First-principles data

Within r2SCAN+rVV10, non-crystalline Zr0.47Al0.31Hf0.11Y0.11O1.49N0.2 (remark: a learned potential made the glass; this method failed its lab check; its conductivities tend to be low) is found to have an Allen–Feldman (AF) thermal conductivity at T = 300 K of 0.992 W/m-K and a thermal diffusivity a (T = 300 K) of 0.401 mm²/s.
MnRh5Ir2 [I4/mmm] was studied in r²SCAN, where its L* value equals 90, its CIELAB a* equals -1, its b* equals 3 and its CIE 1976 a,b chroma equals 3.
Electron transport in HoAgSn [P63mc] was studied in HSE06, where its peak τ-scaled power factor σS²/τ at 300 K equals 1.6 ×10¹⁰ W/(m K² s), its peak τ-scaled power factor σS²/τ at 600 K equals 5.9 ×10¹⁰ W/(m K² s) and its peak τ-scaled power factor σS²/τ at 900 K equals 12 ×10¹⁰ W/(m K² s).
Within r²SCAN, Ba5Bi2O10 (0 0 1) [Cc] (top layer a half-occupied layer of O, then Ba and O, from the bulk band edges) is found to have a conduction band minimum below the vacuum level of 1.32 eV.
Within r²SCAN, Zn2In2F7 [C2/m] is found to have a σ_abs/V for a small spherical nanoparticle in water at λ = 400–700 nm of 3.6 μm²/μm³ and a σ_abs/V for a small spherical nanoparticle in water at λ = 700–1350 nm of 15 μm²/μm³.
Within r²SCAN, Cd4Be3Si3O12Te [P-43n] (at 600 K) is found to have a frequency ω at which the normalized cumulative κ_L of 100 nm grains reaches 50% of 45 cm⁻¹ and a frequency ω at which the normalized cumulative κ_L of 100 nm grains reaches 90% of 396 cm⁻¹.
An Al-on-In substitution complexed with a Mg-on-In substitution in c-In2O3 was studied in HSE06 (remark: the host may rearrange around Al_In–Mg_In(+1)), where its donor level (+1/0) above E_v equals 0.46 eV and its donor level (+1/0) below E_c equals 2.14 eV.
CuBe2GaSe4 [I-4] (element: Be, site: Be2) was studied in BSE on r2SCAN, where its BSE depth of the lowest-energy Be K-edge XAS peak below the CBM equals -0.3 eV and its Be K-edge linear dichroism equals 6.10 Mb.
Within r²SCAN, Ca3Bi2 [R-3c] is found to have an electron effective mass m* of 0.16 m₀.
Within r2SCAN+rVV10, C28H20CoN8O12 [C2] is found to have an energy above the convex hull of 407 meV/atom, an atomization energy per atom of 5.09 eV atom⁻¹ and a calculated density of 1.69 g/cm³.
Within PET-MAD-S 1.6 (machine-learned potential), Ba2NH [P-3m1] is found to have a softest optical mode frequency at q = 0 (negative if unstable) of 74.43 cm⁻¹.
Sr3Mg2In3 [Immm] was studied in r²SCAN, where its L* value equals 82, its CIELAB a* equals 0.00, its b* equals 3 and its CIE 1976 a,b chroma equals 3.
Rh4AuZnGa2 [P4/mmm] was studied in r²SCAN, where its L* value equals 79, its CIELAB a* equals -1, its b* equals 2 and its CIE 1976 a,b chroma equals 2.
Within r2SCAN + spin-orbit coupling, p-type conduction in ZnBe2Se3 [Cc] is found to have a peak τ-scaled power factor σS²/τ at 300 K of 7.4 ×10¹⁰ W/(m K² s), a peak τ-scaled power factor σS²/τ at 600 K of 26 ×10¹⁰ W/(m K² s) and a peak τ-scaled power factor σS²/τ at 900 K of 49 ×10¹⁰ W/(m K² s).
Within r2SCAN+rVV10 with HSE06 band edges, a Ga-on-Zn antisite defect in defect chalcopyrite ZnGa2Te4 [I-4] is found to have a reorganisation energy λ for hole capture by a centre of charge -1 of 0.35 eV, an average phonon energy for hole capture in charge state -1 of 12 meV and a lower limit of the Huang-Rhys parameter for hole capture at q = -1 of 28.7.
Within r2SCAN with HSE06 band edges, a Na-on-Zn antisite defect in NaZnP [P4/nmm] is found to have an acceptor level (0/−1) above E_v of 0.04 eV and an acceptor level (0/−1) below E_c of 1.73 eV.
ScMnCu4Ga2 [P4/mmm] was studied in r²SCAN, where its elastic shear modulus equals 46.6 GPa, its modulus of elasticity in tension equals 124 GPa, its negative ratio of transverse to axial strain equals 0.33, its calculated density equals 7.45 g/cm³, its bulk modulus −V(∂P/∂V) equals 121 GPa and its A^U equals 2.8.
Within vdW-DF-C09, Ba2ZnO2ClBr [I4mm] is found to have an atomic volume of 20.7 Å³/atom.
Within r²SCAN, Y5Sn11 [Immm] is found to have an unscreened free-electron (Drude) plasma energy of 4.12 eV, a lowest unscreened intraband plasma energy over electric-field directions of 2.51 eV, a lowest plasmon energy ħω_pl of 13.99 eV, a localised surface plasmon Q factor (−ε_1/ε_2) for 633 nm light of 0.36, a fraction of incident sunlight absorbed by an opaque specimen of 34 % and a luminous transmittance T_lum for a 10 nm thin film of 21 %.
Within PET-MAD-S 1.6 (machine-learned potential), a neutral Sr vacancy defect (3-fold site) in Sr5Pd2Sn [Fmmm] (32-atom host supercell, chemical potentials taken from the elemental phases) is found to have an energy of formation of 1.71 eV.
Within r²SCAN, NiSi(101) film on Si(111) substrate, Sc on the Ni site at the interface (sheet concentration of 1.95×10¹⁴ atoms/cm²) (remark: another sort of site lies lower; a lone dopant may differ; an idealized interface; this method failed its lab check) is found to have an electron barrier height of 0.26 eV and a barrier height for hole injection from the contact of 0.52 eV.
Within r2SCAN + spin-orbit coupling, CrCo2ZnC [P4/mmm] is found to have an orbital magnetic moment of cobalt with spins along c of 0.036 μB, an orbital magnetic moment of carbon with spins along c of -0.003 μB, an orbital moment per Co atom (M ∥ a) of 0.057 μB and an orbital moment per C atom (M ∥ a) of 0.001 μB.
Cr5MnCo6 [Cmmm] was studied in r²SCAN, where its EFG tensor eigenvalue V_zz for Mn equals -0.17 ×10²¹ V/m², its η of the EFG at Mn equals 0.92, its absolute value of the nuclear quadrupole coupling constant of manganese equals 1.35 MHz and its highest zero-field quadrupole resonance frequency of the Mn nuclei equals 0.361 MHz.
Within r2SCAN+rVV10, Sn6PTe3S2 [C2/m] is found to have a Sn 5s projected DOS at the Fermi level (states/eV per Sn atom) of 0.14, a Sn 5p projected DOS at the Fermi level (states/eV per Sn atom) of 0.13, a P 3p projected DOS at the Fermi level (states/eV per P atom) of 0.46, a Te 5s projected DOS at the Fermi level (states/eV per Te atom) of 0.016, a Te 5p projected DOS at the Fermi level (states/eV per Te atom) of 0.26 and a S 3p projected DOS at the Fermi level (states/eV per S atom) of 0.21.
Y3MnIr8 [R3m] was studied in r²SCAN, where its density of states at the Fermi level with spin-orbit coupling equals 0.83 per eV per atom and its cohesive energy with SOC equals 6.24 eV atom⁻¹.
Within r2SCAN+rVV10, K2Sb2Se3S [P1] is found to have a single-crystal elastic constant C44 of 8.1 GPa, a single-crystal elastic constant C55 of 7.5 GPa, a single-crystal elastic constant C66 of 4.1 GPa, a single-crystal elastic constant C14 of -0.3 GPa, a single-crystal elastic constant C15 of -0.8 GPa and a single-crystal elastic constant C16 of 2.1 GPa.
Within r2SCAN+rVV10, Au2TeS [Cm] is found to have a minimum gold–sulfur bond distance d_min of 2.33 angstrom and a minimum gold–tellurium bond distance d_min of 2.59 angstrom.
Within r²SCAN, Sc3MnC4 [Immm] is found to have a d ln M/d ln V of 1.51 and a bulk modulus −V(∂P/∂V) of 167 GPa.
Within r2SCAN+DMFT at 600 K with a fixed double counting, paramagnetic, LiFe2AlSi2 [P4mm] (double counting: fixed, bands: r2scan, kelvin: 600) is found to have a paramagnetic DMFT band gap of 0.0 eV.
K2Cu2TeO6 [C2/m] was studied in r²SCAN, where its atomic volume equals 14.3 Å³/atom.
Within r²SCAN, CaPtO3 [P6322] is found to have an electron effective mass for density of states calculations of 13 m₀, a 300 K effective density of conduction-band states N_C of 1.2e+21 cm^-3, an energy of the next conduction band above the lowest one of 0.00 eV, an effective hole mass of 3.2 m₀, a m_dh* of 9.7 m₀ and an effective density of states for holes at T = 300 K of 7.6e+20 cm^-3.
MnAl2Te4 [I-42m] was studied in r2SCAN+rVV10, where its formation energy equals -0.54 eV atom⁻¹.